Computed values

Compound & Symmetry & Functional & Remark & Result \\
\hline
Na$_3$Sr$_3$AlP$_4$ & #186 & r2SCAN+rVV10 & - & E$_{hull}$ 0.0 meV atom⁻¹; cohesive energy 3.48 eV atom⁻¹; density 2.88 g/cm^3 \\
NaAgBe$_2$Cl$_6$ & #15 & r²SCAN & - & E$_{hull}$ 24 meV atom⁻¹; cohesive energy 3.45 eV atom⁻¹; density 2.78 g/cm^3 \\
C3H6N14O2 & P-1 & r2SCAN+rVV10 & - & E$_{hull}$ 469 meV atom⁻¹; cohesive energy 4.27 eV atom⁻¹; density 1.90 g/cm^3 \\
Cs2TmLuS4 & P-3m1 & r2SCAN+rVV10 & 4f levels left out & E$_{hull}$ 0.0 meV atom⁻¹; density 5.59 g/cm^3 \\
Li$_5$Cu$_3$O$_6$ & #1 & r²SCAN & - & E$_{hull}$ 19 meV atom⁻¹; cohesive energy 4.07 eV atom⁻¹; density 3.70 g/cm^3 \\
SrTi(AsO$_4$)$_2$ & #147 & r²SCAN & - & E$_{hull}$ 49 meV atom⁻¹; cohesive energy 5.15 eV atom⁻¹; density 4.24 g/cm^3 \\
RaIn$_2$F$_8$ & #12 & r²SCAN & - & E$_{hull}$ 2 meV atom⁻¹; cohesive energy 4.40 eV atom⁻¹; density 6.88 g/cm^3; DFT+SOC formation energy -3.187 eV atom⁻¹ \\
C$_{10}$H$_{18}$Cl$_2$N$_2$O$_4$Zn & #15 & r2SCAN+rVV10 & - & E$_{hull}$ 120 meV atom⁻¹; cohesive energy 4.40 eV atom⁻¹; density 1.77 g/cm^3 \\
K2RuF8 & C2/m & r²SCAN & - & E$_{hull}$ 31 meV atom⁻¹; cohesive energy 3.63 eV atom⁻¹; density 2.81 g/cm^3 \\
C$_{28}$H$_{28}$N$_2$O$_8$ & #2 & r2SCAN+rVV10 & - & E$_{hull}$ 187 meV atom⁻¹; cohesive energy 5.03 eV atom⁻¹; density 1.43 g/cm^3 \\
C10H4Cl4N2O2 & C2/c & r2SCAN+rVV10 & - & E$_{hull}$ 247 meV atom⁻¹; cohesive energy 5.05 eV atom⁻¹; density 1.88 g/cm^3 \\
Tl$_6$MgBr$_8$ & #225 & r2SCAN+rVV10 & - & E$_{hull}$ 56 meV atom⁻¹; cohesive energy 2.91 eV atom⁻¹; density 5.64 g/cm^3; DFT+SOC formation energy -0.986 eV atom⁻¹ \\
Tl$_4$CrPu$_3$S$_8$ & #166 & r2SCAN+rVV10 & - & E$_{hull}$ 44 meV atom⁻¹; cohesive energy 4.36 eV atom⁻¹; density 7.64 g/cm^3; DFT+SOC formation energy -1.262 eV atom⁻¹ \\
SrAgF6 & P-1 & r²SCAN & - & E$_{hull}$ 0.0 meV atom⁻¹; cohesive energy 3.46 eV atom⁻¹; density 4.93 g/cm^3 \\
Sr2ZnSb2 & Cmc21 & r2SCAN+rVV10 & - & E$_{hull}$ 23 meV atom⁻¹; cohesive energy 3.23 eV atom⁻¹; density 5.06 g/cm^3; DFT+SOC formation energy -0.994 eV atom⁻¹ \\
BaUTe$_6$ & #14 & r2SCAN+rVV10 & - & E$_{hull}$ 11 meV atom⁻¹; cohesive energy 3.85 eV atom⁻¹; density 6.89 g/cm^3; DFT+SOC formation energy -0.938 eV atom⁻¹ \\